{"formula": "ScHfRhGa", "sg": "P4mm", "xc": "r2SCAN", "absorption of a small sphere in water (400 to 700 nm) [μm²/μm³]": 15, "absorption of a small sphere in water (700 to 1350 nm) [μm²/μm³]": 5.1}
{"formula": "AuCa₃", "sg": "Pnma", "xc": "r2SCAN", "absorption of a small sphere in water (400 to 700 nm) [μm²/μm³]": 59, "absorption of a small sphere in water (700 to 1350 nm) [μm²/μm³]": 6.4}
{"formula": "Zn₆LaSr₅", "sg": "Cmmm", "xc": "r2SCAN", "absorption of a small sphere in water (400 to 700 nm) [μm²/μm³]": 32, "absorption of a small sphere in water (700 to 1350 nm) [μm²/μm³]": 6.9}
{"formula": "Al₁₃Fe₃", "sg": "R3c", "xc": "r2SCAN", "absorption of a small sphere in water (400 to 700 nm) [μm²/μm³]": 8.3, "absorption of a small sphere in water (700 to 1350 nm) [μm²/μm³]": 3.2}
{"formula": "ZnLaSi", "sg": "Pmmm", "xc": "r2SCAN", "absorption of a small sphere in water (400 to 700 nm) [μm²/μm³]": 14, "absorption of a small sphere in water (700 to 1350 nm) [μm²/μm³]": 5.5}
{"formula": "Ni₂CaGe", "sg": "Pmmn", "xc": "r2SCAN", "absorption of a small sphere in water (400 to 700 nm) [μm²/μm³]": 23, "absorption of a small sphere in water (700 to 1350 nm) [μm²/μm³]": 4.6}
{"formula": "PdIrLa₂C", "sg": "P4/mmm", "xc": "r2SCAN", "absorption of a small sphere in water (400 to 700 nm) [μm²/μm³]": 20, "absorption of a small sphere in water (700 to 1350 nm) [μm²/μm³]": 5.5}
{"formula": "Rh₃Fe₂Mn", "sg": "P4/mmm", "xc": "r2SCAN", "absorption of a small sphere in water (400 to 700 nm) [μm²/μm³]": 9.9, "absorption of a small sphere in water (700 to 1350 nm) [μm²/μm³]": 3.6}